DFT results

crystal  space group  system  method  result
PtMoTi2  Fm-3m, #225  -  r²SCAN  G-modulus 96.1 GPa; Young's modulus 250 GPa; Poisson coefficient 0.30; volumetric mass density 10.5 g/cc; bulk modulus −V(∂P/∂V) 208 GPa; AU 0.37
zincblende AlP  F-43m, #216  neutral Al vacancy (V_Al), aluminum-rich environment  r²SCAN  formation energy before relaxation 5.51 eV; ΔM_net 3 Bohr magnetons
In5AlAs3Bi3  P3m1, #156  -2% uniaxial strain parallel to [11-20]  GGA-PBEsol  average volume per atom 31.6 A^3/atom
Mg3Ge2O9H4  P31m, #157  -  TASK  computed Eg^dir − Eg (TASK) 0.00 eV